DFT results

Within r2SCAN, Sc2Fe3Si5 (P4/mnc) is found to have a D(EF) of 0.36 per eV per atom.
Within r2SCAN, Cu6CoGeS8 (F-43m) is found to have a D(EF) of 0.59 per eV per atom.
Within r2SCAN, AgAu15In4 (P4/mmm) is found to have a D(EF) of 0.32 per eV per atom.
Within r2SCAN, Zr3RhPd2Zn3 (P-62m) is found to have a D(EF) of 0.64 per eV per atom.
Within r2SCAN, LaAlGe (I41md) is found to have a D(EF) of 0.12 per eV per atom.
Within r2SCAN, ZrTi4Zn (P4/mmm) is found to have a D(EF) of 1.09 per eV per atom.
Within r2SCAN, Sc5TiZn6 (Cmmm) is found to have a D(EF) of 0.65 per eV per atom.
Within r2SCAN+rVV10, LiMnUSe4 (Imma) is found to have a D(EF) of 0.29 per eV per atom.